formula  space group  case  method  result  experiment
chromium nitride (CrN)  I4/m, #87  -  DFT (r2SCAN)  distance to the convex hull 384 meV per atom; E_coh per atom 4.62 eV/atom; density of states at the Fermi level 0.48 per eV per atom; band-structure Sommerfeld coefficient γ_band 2.24 mJ/(mol K²); volumetric mass density 4.60 g/cc  CrN (NaCl type, Fm-3m): cohesive energy = 5.14 eV per atom; CrN (fcc, Fm-3m): density = 6.12 g/cm³
Ta6Fe7  R-3m, #166  (10-11) surface, 4.1 Å thick layer  PBEsol+DMFT  electronic specific heat coefficient C_el/T 225.8 mJ/(mol K²)  -
C12H8CdN10S2  Aea2, #41  -  r²SCAN+rVV10  isochoric heat capacity C_V at T = 50 K 109 J/(mol K); isochoric heat capacity C_V at T = 100 K 182 J/(mol K); isochoric heat capacity C_V at T = 200 K 274 J/(mol K); isochoric heat capacity C_V at T = 298 K 360 J/(mol K); isochoric heat capacity C_V at T = 600 K 558 J/(mol K); isochoric heat capacity C_V at T = 1000 K 676 J/(mol K)  -
Mg5Ir6Sn  Cmmm, #65  -  DFT (r2SCAN)  distance to the convex hull 39 meV per atom; E_coh per atom 4.92 eV/atom; density of states at the Fermi level 0.36 per eV per atom; band-structure Sommerfeld coefficient γ_band 10.1 mJ/(mol K²); volumetric mass density 12.82 g/cc; formation energy per atom including spin-orbit coupling -0.346 eV/atom  -
HfIrCoAl  I-4m2, #119  -  PBEsol+DMFT  electronic specific heat coefficient C_el/T 20.300 mJ/(mol K²)  -
rutile germanium dioxide (GeO2)  P4_2/mnm, #136  -  a learned potential, harmonic, on a structure that the potential relaxed and DFT didn't  ω_upper/ω_lower of the lowest phonon gap (MLIP, 1 if none) 1.03; zero-point energy from a machine-learned potential 87.9 meV per atom; vibrational entropy at 298 K by a learned potential 38.4 J/(mol K)  standard entropy = 9.5 cal/(mol K) (tetragonal, 298 K)
Y6CO5  C2/m, #12  -  DFT (r2SCAN)  distance to the convex hull 83 meV per atom; E_coh per atom 6.61 eV/atom; density of states at the Fermi level 0.26 per eV per atom; band-structure Sommerfeld coefficient γ_band 7.4 mJ/(mol K²); volumetric mass density 6.07 g/cc  -
Mo2SbS2  P2_1/m, #11  -  DFT (r2SCAN)  distance to the convex hull 0.0 meV per atom; E_coh per atom 4.55 eV/atom; density of states at the Fermi level 0.36 per eV per atom; band-structure Sommerfeld coefficient γ_band 4.25 mJ/(mol K²); volumetric mass density 6.53 g/cc; formation energy per atom including spin-orbit coupling -0.606 eV/atom  -
AgAl3As2Te2  P-4m2, #115  -  PET-OMAD-S (machine-learned potential)  lowest optical phonon frequency at Γ (imaginary shown as negative) 36.05 cm-1; mean linear thermal expansivity at 300 K 5.621 10⁻⁶/K; Grüneisen constant γ at 300 K 0.659; constant-pressure heat capacity (Cp) at 300 K 184.16 J/(mol K); entropy at 298.15 K 280.08 J/(mol K)  -
Rh3Ni5  Cmmm, #65  -  PBEsol+DMFT  electronic specific heat coefficient C_el/T 51.264 mJ/(mol K²)  -
manganese titanate-I (MnTiO3)  -  -  r²SCAN, quasi-harmonic to first order, at constant pressure, with the electrons' part, if any  r2SCAN isobaric heat capacity at 300 K 98.0 J/(mol K)  heat capacity = 23.63 cal/(mol K) (I, 290 K)
AgCo4Ni3  P3m1  -0.75% biaxial strain in the (0001) plane  PBEsol+DMFT  electronic specific heat coefficient C_el/T 89.28 mJ/(mol K²)  -
BiVSe2  C2, #5  -  DFT (r2SCAN)  distance to the convex hull 73 meV per atom; E_coh per atom 3.66 eV/atom; density of states at the Fermi level 0.17 per eV per atom; band-structure Sommerfeld coefficient γ_band 1.56 mJ/(mol K²); volumetric mass density 7.03 g/cc; formation energy per atom including spin-orbit coupling -0.651 eV/atom  -
nickel oxide (NiO)  Fm-3m, #225  -  r²SCAN+U  phonon entropy at 50 K 1.0 J/(mol K); phonon entropy at 100 K 6.2 J/(mol K); phonon entropy at 200 K 22.4 J/(mol K); phonon entropy at 298 K 37.0 J/(mol K); phonon entropy at 600 K 68.0 J/(mol K); phonon entropy at 1000 K 92.6 J/(mol K)  standard entropy = 38.58 J/(mol K) (298 K)
MgNbCo2  Fm-3m  -  PBEsol+DMFT  electronic specific heat coefficient C_el/T 20.800 mJ/(mol K²)  -
SmCuS2  P2_1/c, #14  -  DFT (r2SCAN)  isochoric heat capacity C_V at T = 50 K 29.2 J/(mol K); isochoric heat capacity C_V at T = 100 K 60.0 J/(mol K); isochoric heat capacity C_V at T = 200 K 85.6 J/(mol K); isochoric heat capacity C_V at T = 298 K 92.8 J/(mol K); isochoric heat capacity C_V at T = 600 K 98.0 J/(mol K); isochoric heat capacity C_V at T = 1000 K 99.2 J/(mol K)  -
Mg2SnSiN4  I-42m, #121  -  DFT (r2SCAN)  equilibrium volume at 300 K 12.18 Å^3/atom; theoretical density at a temperature of 300 K 4.29 g/cc; bulk modulus without zero-point or thermal effects 164 GPa; B(0 K) 160 GPa; B(300 K) 159 GPa; Cp at 300 K 134.4 J/(mol K)  -
ordered Mg0.625Zn0.375  I4/mmm, #139  -  DFT (r2SCAN)  distance to the convex hull 58 meV per atom; E_coh per atom 1.66 eV/atom; density of states at the Fermi level 0.31 per eV per atom; band-structure Sommerfeld coefficient γ_band 0.73 mJ/(mol K²); volumetric mass density 3.54 g/cc  -
Cu3CdFe4O12  Im-3  -  r²SCAN+U  distance to the convex hull 66 meV per atom; density of states at the Fermi level 0.20 per eV per atom; band-structure Sommerfeld coefficient γ_band 9.2 mJ/(mol K²); volumetric mass density 6.03 g/cc  -
Pt5ZnP  P4/mmm, #123  -  DFT (r2SCAN)  phonon entropy at 50 K 37.1 J/(mol K); phonon entropy at 100 K 105.0 J/(mol K); phonon entropy at 200 K 203.7 J/(mol K); phonon entropy at 298 K 268.8 J/(mol K); phonon entropy at 600 K 387.8 J/(mol K); phonon entropy at 1000 K 476.0 J/(mol K)  -
TiTa4Mn5  P4/mmm  (110) surface, 4.3 Å film  PBEsol+DMFT  electronic specific heat coefficient C_el/T 82.68 mJ/(mol K²)  -
Sr2Ni2Sn2N  C2/m, #12  -  DFT (r2SCAN)  distance to the convex hull 8 meV per atom; E_coh per atom 4.02 eV/atom; density of states at the Fermi level 0.46 per eV per atom; band-structure Sommerfeld coefficient γ_band 7.56 mJ/(mol K²); volumetric mass density 5.97 g/cc; formation energy per atom including spin-orbit coupling -0.565 eV/atom  -
Hf6PdSe2  P-62m, #189  -  DFT (r2SCAN)  distance to the convex hull 156 meV per atom; E_coh per atom 5.89 eV/atom; density of states at the Fermi level 0.47 per eV per atom; band-structure Sommerfeld coefficient γ_band 9.90 mJ/(mol K²); volumetric mass density 12.71 g/cc; formation energy per atom including spin-orbit coupling -0.636 eV/atom  -
RhGa2Al6  P-62m  -  DFT (r2SCAN)  distance to the convex hull 54 meV per atom; E_coh per atom 3.89 eV/atom; density of states at the Fermi level 0.23 per eV per atom; band-structure Sommerfeld coefficient γ_band 4.86 mJ/(mol K²); volumetric mass density 4.60 g/cc  -
Pa2PI2  P-3m1  -  r²SCAN+rVV10  distance to the convex hull 5 meV per atom; E_coh per atom 5.21 eV/atom; density of states at the Fermi level 0.58 per eV per atom; band-structure Sommerfeld coefficient γ_band 6.85 mJ/(mol K²); volumetric mass density 8.19 g/cc  -
LaFe2C2  I4/mmm, #139  under biaxial strain of +3% in the (001) plane  PBEsol+DMFT  electronic specific heat coefficient C_el/T 7.175 mJ/(mol K²)  -
MgV6P4  P-6m2, #187  -  DFT (r2SCAN)  distance to the convex hull 93 meV per atom; E_coh per atom 4.73 eV/atom; density of states at the Fermi level 0.45 per eV per atom; band-structure Sommerfeld coefficient γ_band 11.7 mJ/(mol K²); volumetric mass density 4.99 g/cc  -
Ba2ZnSi3  Fmmm, #69  -  DFT (r2SCAN)  distance to the convex hull 0.0 meV per atom; E_coh per atom 3.76 eV/atom; density of states at the Fermi level 0.49 per eV per atom; band-structure Sommerfeld coefficient γ_band 6.90 mJ/(mol K²); volumetric mass density 4.55 g/cc  -
MoCo2  Cmcm, #63  at p = 20 GPa  PBEsol+DMFT  electronic specific heat coefficient C_el/T 9.168 mJ/(mol K²)  -
Mg2RhAu5  Pbam, #55  -  DFT (r2SCAN)  distance to the convex hull 0.0 meV per atom; E_coh per atom 3.65 eV/atom; density of states at the Fermi level 0.21 per eV per atom; band-structure Sommerfeld coefficient γ_band 4.00 mJ/(mol K²); volumetric mass density 14.26 g/cc; formation energy per atom including spin-orbit coupling -0.426 eV/atom  -
Ruddlesden–Popper Sr3Ti2O7  -  -  DFT (r2SCAN)  isochoric heat capacity C_V at T = 50 K 43 J/(mol K); isochoric heat capacity C_V at T = 100 K 115 J/(mol K); isochoric heat capacity C_V at T = 200 K 202 J/(mol K); isochoric heat capacity C_V at T = 298 K 244 J/(mol K); isochoric heat capacity C_V at T = 600 K 282 J/(mol K); isochoric heat capacity C_V at T = 1000 K 293 J/(mol K)  -
calcium sulfosilicate (Ca5Si2O8(SO4))  Pnma, #62  -  DFT (r2SCAN)  isochoric heat capacity C_V at T = 50 K 52 J/(mol K); isochoric heat capacity C_V at T = 100 K 150 J/(mol K); isochoric heat capacity C_V at T = 200 K 278 J/(mol K); isochoric heat capacity C_V at T = 298 K 350 J/(mol K); isochoric heat capacity C_V at T = 600 K 444 J/(mol K); isochoric heat capacity C_V at T = 1000 K 476 J/(mol K)  -